Simulation summary

monoclinic C8H8N2Se (P21/c) | r2SCAN+rVV10 | m_e*: 6.20 m0
In4Bi2Se9 (P-1) | rev-vdW-DF2 | m_e*: 0.49 m0
CsLiPdH2 (I4mm) | mBJ | m_e*: 0.45 m0
trigonal MoBaTlF6 (P-31c) | r2SCAN+U | m_e*: 0.80 m0
triclinic In6AsP3Sb2 (P1) | DFT (r2SCAN) (remark: doubtful: the gap is so narrow that the bands may be inverted) | m_e*: 0.03 m0
rhombohedral FeY2LiO6 (R-3) | r2SCAN+U | m_e*: 3.40 m0
cubic SnRhMnTi (F-43m) | hybrid DFT (HSE06) | m_e*: 1.85 m0
rhombohedral Zn3Mg2SSe4 (R3m) | HISS | m_e*: 0.19 m0
β-tridymite SiO2, +1.5% shear deformation between [11-20] and [0001] | hybrid DFT (HSE06) | m_e*: 0.60 m0; vs measured: SiO2 (amorphous): electron mass = 0.5 m_e (film, tunnelling effective mass, thermally grown thin oxide, Fowler-Nordheim tunnelling)
CmH2Br (R-3m) | r2SCAN+rVV10 | m_e*: 5.20 m0
orthorhombic GaCl2 (Pnna) | r2SCAN+rVV10 | m_e*: 0.95 m0
NaTaF6 (Fm-3m) | MS2 (remark: doubtful) | m_e*: 7.81 m0